## Y3Cu6Sn5 (Immm, No. 71)
r²SCAN results
energy above the convex hull: 20 meV per atom
energy of cohesion: 4.14 eV/atom
total DOS at the Fermi energy: 0.26 per eV per atom
band-structure Sommerfeld coefficient γ_band: 8.5 mJ/(mol K²)
density: 7.64 g cm⁻³
formation energy with SOC: -0.426 eV/atom

## La11Ru3C18 (R-3, No. 148)
r²SCAN results
energy above the convex hull: 0.0 meV per atom
energy of cohesion: 6.60 eV/atom
total DOS at the Fermi energy: 0.34 per eV per atom
band-structure Sommerfeld coefficient γ_band: 25.6 mJ/(mol K²)
density: 6.08 g cm⁻³

## MgAg2Ga (P4/mmm, No. 123)
r²SCAN results
energy above the convex hull: 42 meV per atom
energy of cohesion: 2.66 eV/atom
total DOS at the Fermi energy: 0.25 per eV per atom
band-structure Sommerfeld coefficient γ_band: 2.36 mJ/(mol K²)
density: 7.38 g cm⁻³

## CaLaPd2 (Amm2, No. 38)
r²SCAN results
energy above the convex hull: 0.0 meV per atom
energy of cohesion: 4.34 eV/atom
total DOS at the Fermi energy: 0.55 per eV per atom
band-structure Sommerfeld coefficient γ_band: 5.20 mJ/(mol K²)
density: 6.66 g cm⁻³

## CrNi12Zn3 (P4/mmm, No. 123)
r²SCAN results
energy above the convex hull: 11 meV per atom
energy of cohesion: 4.07 eV/atom
total DOS at the Fermi energy: 0.78 per eV per atom
band-structure Sommerfeld coefficient γ_band: 29.3 mJ/(mol K²)
density: 9.00 g cm⁻³

## HfMnCo4 (F-43m, No. 216)
r²SCAN results
energy above the convex hull: 0.0 meV per atom
energy of cohesion: 5.01 eV/atom
total DOS at the Fermi energy: 1.07 per eV per atom
band-structure Sommerfeld coefficient γ_band: 15.12 mJ/(mol K²)
density: 10.12 g cm⁻³
formation energy with SOC: -0.263 eV/atom

## Hf2ZrZn (P4mm, No. 99)
r²SCAN results
energy above the convex hull: 32 meV per atom
energy of cohesion: 5.10 eV/atom
total DOS at the Fermi energy: 0.90 per eV per atom
band-structure Sommerfeld coefficient γ_band: 8.44 mJ/(mol K²)
density: 10.4 g cm⁻³
formation energy with SOC: -0.133 eV/atom

## Gd2ThP3 (Immm, No. 71)
r²SCAN results
energy above the convex hull: 0.0 meV per atom
energy of cohesion: 5.82 eV/atom
total DOS at the Fermi energy: 0.28 per eV per atom
band-structure Sommerfeld coefficient γ_band: 3.90 mJ/(mol K²)
density: 7.30 g cm⁻³
formation energy with SOC: -1.797 eV/atom

## CuMnIn2Se4 (I-42m, No. 121)
r²SCAN+rVV10 results
energy above the convex hull: 120 meV per atom
energy of cohesion: 3.51 eV/atom
total DOS at the Fermi energy: 0.43 per eV per atom
band-structure Sommerfeld coefficient γ_band: 8.08 mJ/(mol K²)
density: 5.27 g cm⁻³

## AcIrBeN (P4/nmm, No. 129)
r²SCAN results
energy above the convex hull: 0.0 meV per atom
energy of cohesion: 5.82 eV/atom
total DOS at the Fermi energy: 0.27 per eV per atom
band-structure Sommerfeld coefficient γ_band: 2.52 mJ/(mol K²)
density: 11.53 g cm⁻³
formation energy with SOC: -1.008 eV/atom

## Zr3NiPd3As4 (Pm)
r²SCAN results
energy above the convex hull: 19 meV per atom
energy of cohesion: 5.04 eV/atom
total DOS at the Fermi energy: 0.14 per eV per atom
band-structure Sommerfeld coefficient γ_band: 3.5 mJ/(mol K²)
density: 8.12 g cm⁻³

## SrCuAlGe2 (I-4m2, No. 119)
r²SCAN results
energy above the convex hull: 60 meV per atom
energy of cohesion: 3.80 eV/atom
total DOS at the Fermi energy: 0.30 per eV per atom
band-structure Sommerfeld coefficient γ_band: 3.55 mJ/(mol K²)
density: 5.47 g cm⁻³